tetragonal WIr<sub>3</sub>Ni<sub>4</sub> [I4/mmm] was studied in PBEsol+DMFT, where its electronic heat capacity coefficient γ equals 19.080 mJ/(mol K²).
La2Mn17 [R-3m] was studied in PBEsol+DMFT, where its electronic heat capacity coefficient γ equals 206.3 mJ/(mol K²).
Within PBEsol+DMFT, orthorhombic MoAu<sub>3</sub> [Pmmn] is found to have an electronic heat capacity coefficient γ of 25.452 mJ/(mol K²).
Sc2NbMo3 [R-3m] was studied in PBEsol+DMFT, where its electronic heat capacity coefficient γ equals 23.274 mJ/(mol K²).